Calculated properties

| formula | symmetry | system | method | remark | net magnetization [μB per atom] | lab value |
|---|---|---|---|---|---|---|
| PuZn2 | #191 | - | rev-vdW-DF2 | - | 1.78 | - |
| As8BrIn23MnSe23 | #8 | - | r²SCAN+rVV10 | the magnetic order is undecided | 0.09 | - |
| CuPtSe2 | Pmmm | - | r²SCAN+rVV10 | - | 0.00 | - |
| F6GdY | #174 | - | DFT-r2SCAN | - | 0.88 | - |
| AgCo3Cu2 | #156 | (11-20) surface, slab thickness = 7.7 Å | DFT-HSE06 | - | 1.00 | - |
| HfMoSn2Se8 | C2/m | -1.5% biaxial strain in the (010) plane | r²SCAN+rVV10 | - | 0.16 | - |
| FeNbV | #74 | - | DFT-r2SCAN | - | 0.51 | - |
| NiPd2Rh | #123 | - | DFT-r2SCAN | - | 0.71 | - |
| FrNpTe2 | #194 | - | r²SCAN+rVV10 | - | 1.00 | - |
| Co5GaAl4 | P4/mmm | (110) surface, 4.0 Å film | DFT-PBEsol | - | 0.30 | - |
| Ga2IrMn2Ni3 | #115 | - | DFT-PBEsol | doubtful: it relaxed to a cell whose proportions differ from the given one's by over 8% | 0.98 | - |
| FeAu2F8 | P21/c | - | r²SCAN+U | - | 0.36 | - |
| Al16Pd7Sc6 | #225 | - | DFT-r2SCAN | - | 0.12 | - |
| Os7Si6U4 | #139 | - | DFT-r2SCAN | the magnetic order is undecided | 0.47 | - |
| O4RuSr | #88 | - | DFT-r2SCAN | - | 0.00 | - |
| Fe5Ga | Cmmm | - | PBEsol+SOC | - | 1.79 | - |
| Ba4P | Fdd2 | - | r²SCAN+rVV10 | - | 0.18 | - |
| Ni5Zn | #189 | - | DFT-HSE06 | - | 0.54 | - |
| C20H14MnO10 | #2 | - | r²SCAN+rVV10 | - | 0.11 | - |
| MgRu3Sb3 | #10 | - | r²SCAN+rVV10 | - | 0.00 | - |
| Fe3GeTe2 | #194 | freestanding sheet, 2-layer-thick film | HSE06+D3(BJ) | doubtful: the cells may be in different spin or electronic states, so their differences needn't come from the stated change | 1.32 | - |
| I4InLiMn | #11 | - | r²SCAN+U+rVV10 | - | 0.00 | - |
| AuGa2Sc8 | #12 | - | DFT-r2SCAN | - | 0.00 | - |
| Co5Ir2Pt3 | #156 | biaxially strained by +0.75% in the (0001) plane | DFT-r2SCAN | - | 1.15 | - |
| Heusler Co2MnGa | Fm-3m | -2% biaxial strain in the (111) plane | N12 | - | 1.01 | unstrained Co2MnGa (cubic Heusler, Fm-3m): saturation moment per atom = 1 μB |
| ordered Mg0.25Hg0.75Se | #215 | - | DFT-r2SCAN | - | 0.00 | - |
| MnRb6Se4 | #186 | - | r²SCAN+rVV10 | - | 0.00 | - |
| Mn2SbSe6Tl3 | #12 | - | r²SCAN+rVV10 | - | 0.68 | - |
| Cr7Te8 | #12 | - | DFT-r2SCAN | - | 1.73 | - |
| La3Al3Si | Imm2 | - | DFT-r2SCAN | - | 0.16 | - |
| MnPdAs | Pm | - | DFT-r2SCAN | - | 0.00 | - |
| MoO3 | Cm | - | r²SCAN+rVV10 | - | 0.00 | - |